Calculated properties

According to r²SCAN with HSE06 band edges, a Mg-for-Ga substitution in Sr2LaGaO5 [Fmmm] has a zero-phonon line for electron capture in charge state 0 of 4.15 eV, a Franck-Condon shift dFC for capture of an electron by a center of charge 0 of 1.29 eV, an avg. phonon energy (e⁻ capture at q = 0) of 43 meV, a HR factor S, lower limit (e⁻ capture, charge state 0) of 30.2, a classical electron capture barrier ΔEb (initial charge 0) of 1.58 eV and a vertical emission energy for radiative electron capture by the 0 state of 2.86 eV.
At the r²SCAN+U level, RbLiNpBr5 [C2/c] shows an E_form of -1.91 eV per atom.
According to r²SCAN+rVV10, Pd (110) on top of AgAlO2 (10-10) (remark: this method failed a lab check: work of separation) has a separation work of 1.45 J m⁻².
According to r²SCAN, Sr13Nb4O23 [C2] has a K0 of 93 GPa.